Task: estimate the r2SCAN meta-GGA result for Pd$_8$CuGe$_2$ [No. 71].
Answer: quadrupole coupling size (Ge) 7.68 MHz and highest NQR line (Ge) 1.27 MHz

Q: What does r2SCAN meta-GGA give for Mg$_2$Co$_5$GaB$_2$ [No. 127]?
A: The quadrupole coupling size (Ga) is 15.4 MHz, the highest NQR line (Ga) is 7.70 MHz, the field gradient Vzz (B) is 0.26 ×10²¹ V/m², the field gradient's asymmetry (B) is 0.08, the quadrupole coupling size (B) is 0.253 MHz and the highest NQR line (B) is 0.127 MHz.

Task: estimate the r2SCAN+U result for K$_4$Mg$_3$MnF$_{12}$ [No. 229].
Answer: quadrupole coupling size (Mg) 3.64 MHz, highest NQR line (Mg) 1.09 MHz and field gradient Vzz (Mn) 0.00 ×10²¹ V/m²

Q: What does r2SCAN+rVV10 give for C$_5$H$_{12}$ClNO$_2$ [No. 4]?
A: The quadrupole coupling size (Cl) is 8.03 MHz and the highest NQR line (Cl) is 4.26 MHz.

Q: What does r2SCAN+rVV10 give for C$_5$H$_3$ClCuNS [No. 14]?
A: The quadrupole coupling size (N) is 2.98 MHz, the highest NQR line (N) is 2.35 MHz, the field gradient Vzz (S) is 18.4 ×10²¹ V/m², the field gradient's asymmetry (S) is 0.43, the quadrupole coupling size (S) is 30.9 MHz and the highest NQR line (S) is 15.9 MHz.

Task: estimate the r2SCAN+rVV10 result for C$_{14}$H$_{10}$CuN$_2$O$_{11}$Sr [No. 2].
Answer: quadrupole coupling size (Cu) 60.4 MHz and highest NQR line (Cu) 30.6 MHz

Q: What does r2SCAN+rVV10 give for C$_{16}$H$_{12}$BClN$_2$ [No. 4]?
A: The quadrupole coupling size (Cl) is 66.9 MHz and the highest NQR line (Cl) is 33.5 MHz.

Q: What does r2SCAN meta-GGA give for BaCaMgSn$_2$ [No. 119]?
A: The quadrupole coupling size (Ca) is 1.11 MHz, the highest NQR line (Ca) is 0.238 MHz, the field gradient Vzz (Mg) is 0.10 ×10²¹ V/m², the field gradient's asymmetry (Mg) is 0.00, the quadrupole coupling size (Mg) is 0.477 MHz and the highest NQR line (Mg) is 0.143 MHz.

Task: estimate the r2SCAN meta-GGA result for Mg3Rh3Zn2B [P-62m].
Answer: quadrupole coupling size (B) 0.141 MHz and highest NQR line (B) 0.071 MHz

Q: What does r2SCAN meta-GGA give for ZrCuZn$_{11}$ [No. 12]?
A: The quadrupole coupling size (Cu) is 6.22 MHz and the highest NQR line (Cu) is 3.25 MHz.

Task: estimate the r2SCAN meta-GGA result for TiCrC$_2$ [No. 194].
Answer: quadrupole coupling size (Cr) 11.3 MHz, highest NQR line (Cr) 5.73 MHz, field gradient Vzz (C) 0.65 ×10²¹ V/m² and field gradient's asymmetry (C) 0.02

Q: What does r2SCAN meta-GGA give for Hf$_3$NbAl$_2$ [No. 164]?
A: The quadrupole coupling size (Al) is 1.87 MHz and the highest NQR line (Al) is 0.560 MHz.

Q: What does r2SCAN meta-GGA give for ZrPtGe [Pnma]?
A: The quadrupole coupling size (Ge) is 25.3 MHz and the highest NQR line (Ge) is 4.21 MHz.

Q: What does r2SCAN meta-GGA give for Ti5CuSb3 [P63/mcm]?
A: The quadrupole coupling size (Sb) is 81.1 MHz and the highest NQR line (Sb) is 21.9 MHz.

Task: estimate the r2SCAN meta-GGA result for Na$_2$Cr$_3$NbSe$_8$ [No. 10].
Answer: quadrupole coupling size (Nb) 16.4 MHz and highest NQR line (Nb) 2.55 MHz

Q: What does r2SCAN meta-GGA give for Mg$_2$PdBi$_2$ [No. 72]?
A: The quadrupole coupling size (Pd) is 51.3 MHz, the highest NQR line (Pd) is 13.9 MHz, the field gradient Vzz (Bi) is -23.4 ×10²¹ V/m², the field gradient's asymmetry (Bi) is 0.04, the quadrupole coupling size (Bi) is 239 MHz and the highest NQR line (Bi) is 39.8 MHz.